Computed values

1. rhombohedral CrFe₃O₆ in R3, rhombohedral: LDA unit cell volume (hexagonal axes) 272.8 Å³, number of formula units Z 3